compound, symmetry, theory, result
LiAgCoCl6, No. 15, r2SCAN+U, average volume per atom 21.0 Å³/atom
CsBrF, No. 139, r2SCAN+rVV10, gravimetric heat capacity at constant volume (298 K) 0.312 J g⁻¹ K⁻¹
Na3Tl3HgCl8, No. 166, r2SCAN+rVV10, effective mass of electrons in the (001) plane 0.91 m_0; electron mass parallel to the c-axis 2.1 m_0
Ba2In3Ga4Sn, No. 115, DFT-r2SCAN, absorption cross section per unit volume of a small sphere in water from 400 to 700 nm 12 μm²/μm³; absorption cross section per unit volume of a small sphere in water from 700 to 1350 nm 4.3 μm²/μm³